formula	space group	case	method	theoretical E_LUMO − E_HOMO [eV]
Al₂NP	R3m, No. 160	neutral Va_N defect, 28-atom supercell	mBJ	0.000
InGaN₂	Cm, No. 8	C_N defect (site 6 of 6), 1/18 substitution	PBE	0.000